r²SCAN gives Sr2Pd3GaSn4 in No. 115 a density of states at the Fermi energy including spin-orbit interaction of 0.39 per eV per atom.